DFT results

trigonal TbAl₂Ge₂ [P3̄m1, #164]
functional: r2SCAN+rVV10
resistivity times mean free path: 17.8 10⁻¹⁶ Ω m²
resistivity times mean free path, along the best axis: 12.7 10⁻¹⁶ Ω m²
resistivity times mean free path, along the worst axis: 89.8 10⁻¹⁶ Ω m²
spin polarisation of the current, negative for the minority spin: 0.00 %